lead aluminum niobium oxide (Pb₂AlNbO₆) (space group Fm-3m), under +1.2% shear between [001] and [110] by DFT-HSE06 -> calculated bandgap energy 3.55 eV
CoGe(BO₃)₂ (space group R-3) by r²SCAN+U -> J_s 0.40 T
AgSb2Te3 (space group Immm) by r²SCAN+rVV10 -> ΔH_f -0.05 eV atom⁻¹
CsNpGe2Br8 (space group R-3) by r²SCAN+rVV10 -> m_e* in the ab plane 3.8 m_0
Ag₃ZnAl₂ intermetallic (space group Pmmn) by DFT-r2SCAN -> average Ag Bader charge -0.60 e, average Zn Bader charge 0.03 e, average Al Bader charge 0.88 e
C16H12N8PdPtS4 (space group C2/m) by r²SCAN+rVV10 -> conduction-band effective mass 7.60 m_0
Ge₄S₂SeTe (space group R3m), (11-20) slab, 9.8 Å slab by DFT-PBEsol -> specific surface energy 0.34 J/m2
Ge₂Se₃ (space group R-3) by DFT (LDA) -> frequency of the lowest Γ-point optical mode (negative values denote imaginary frequencies) 42.12 1/cm
nickel iron bromide (NiFe₂Br₈) (space group C2/m) by r²SCAN+U+rVV10 -> average Ni Bader charge 1.02 e, average Fe Bader charge 1.41 e, average Br Bader charge -0.48 e
SnS₂ (tin disulfide) (space group R-3m), fluorine replacing sulfur, 6c site (0, 0, 0.14) by r²SCAN+rVV10 with HSE06 band edges (remark: further charges may be stable) -> number of unpaired electrons in the +1 charge state 0.00, number of unpaired electrons in the 0 charge state 1
Au₃GaBi₂ intermetallic (space group Imm2) by DFT-HSE06 -> bandgap calculated with spin–orbit coupling (SOC) 0.00 eV
NbOF₃ (niobium oxytrifluoride) (space group Cmcm) by r²SCAN+rVV10 -> hole DOS effective mass 3.2 m_0, effective density of states at the valence band edge at 300 K 1.5e+20 per cm³, energy offset between the first and second valence bands 0.40 eV
BaZnCO3F2 (space group P63/m) by SevenNet-0 (machine-learned potential) -> ΔH_f -2.38 eV atom⁻¹
GaS (space group P-6m2), holes by HSE06+SOC -> S at carrier concentration 1e+18 cm⁻³ and T = 300 K 496 μV/K, S at carrier concentration 1e+19 cm⁻³ and T = 300 K 300 μV/K, S at carrier concentration 1e+20 cm⁻³ and T = 300 K 122 μV/K
silver gold selenide (AgAuSe) (space group Cc) by r²SCAN+rVV10 -> conduction-band density-of-states effective mass 0.40 m_0, effective DOS N_c (T = 300 K) 6.4e+18 per cm³, energy distance from the lowest conduction band to the next 0.92 eV, hole effective mass 0.96 m_0, hole DOS effective mass 2.9 m_0, effective density of states at the valence band edge at 300 K 1.3e+20 per cm³
Na2ZnSiO4 (space group Pna21) by DFT-r2SCAN -> frequency of the highest polar LO mode 997 1/cm
strontium copper manganese germanide (SrCuMnGe₂) (space group I-4m2) by PBEsol+SOC -> magnetic moment 0.67 μB/atom
CrSi₂ (chromium disilicide) (space group P6₄22) by DFT-HSE06 -> calculated lowest direct bandgap 1.630 eV; vs observed: smallest direct gap = 0.67 eV (optical absorption)
palladium bismuth arsenide (Pd₄BiAs₃) (space group Imm2) by DFT-r2SCAN -> bandgap calculated with spin–orbit coupling (SOC) 0.00 eV
Sc₅Al₃ intermetallic (space group P4/mmm) by DFT-r2SCAN -> calculated bandgap energy 0.00 eV
YB₃O₆ (yttrium metaborate) (space group P2₁/c), (001) slab by r²SCAN+rVV10 -> surface ionisation energy 6.78 eV
CuNi (space group P-6m2), 3 + 3 superlattice by PBEsol+DMFT -> max. long-lived d moment (PM state) 0.327 μ_B, maximum equal-time d-shell moment 1.040 μ_B, quasi-particle mass in units of the bare band mass 2.164
BaH₂TeO₂F₄ (space group Pmn2₁) by DFT-HSE06 -> high-frequency dielectric constant ε_∞ 2.60, RI 1.61, birefringence δ 0.063, normal-incidence reflectivity from ε_∞ 0.055, electronic part of the polarisability (α_el) 11.3 Å³ per formula unit
Pbcn MgNb2O6(100) on P-3m1 Ba3MgNb2O9(0001) by r²SCAN+rVV10 -> interfacial work of separation 2.36 J/m2, shortest nearest-neighbour distance across the interface 2.00 angstrom, interface dipole 0.69 eV
anatase titanium dioxide, Cuᵢ diffusion, q=+1 by DFT-HSE06 (remark: this method missed its lab check) -> 3D migration barrier 0.57 eV
ScCrPt₆ intermetallic (space group P4/mmm) by DFT-r2SCAN -> calculated bandgap energy 0.00 eV
Mg₄SnBi intermetallic (space group C2/c) by DFT-r2SCAN -> ⟨V_Bader⟩(Mg) 9.5 Å^3, ⟨V_Bader⟩(Sn) 59.4 Å^3, ⟨V_Bader⟩(Bi) 57.9 Å^3
titanium niobium nitride (TiNb₃N₄) (space group Pm-3m), (221) slab, terminated by TiNbN₂ over Nb₂N₂ by DFT-r2SCAN -> vacuum work function 4.41 eV
strontium magnesium nickel arsenide (Sr₂MgNi₃As₄) (space group P-4m2) by DFT-HSE06 -> calculated bandgap energy 0.00 eV
barium bismuth rhodium oxide (Ba₃BiRh₂O₉) (space group P-3m1) by DFT-r2SCAN -> plasma energy 0.97 eV, RMS Fermi velocity 1.60 ×10⁵ m/s, ρ_0 × λ 90.1 ×10⁻¹⁶ Ω m², ħω_p,min 0.66 eV, ω_p,max 1.10 eV, electrical resistivity times electron mean free path (ρ·λ) for transport along the best axis 74.9 ×10⁻¹⁶ Ω m²
C₇H₇CoNO₆ (space group C2/c) by DFT-HSE06 -> calculated bandgap energy 3.75 eV
yttrium zirconium fluoride (YZr₃F₁₅) (space group C2/c) by DFT-r2SCAN -> conduction-band effective mass 9.60 m_0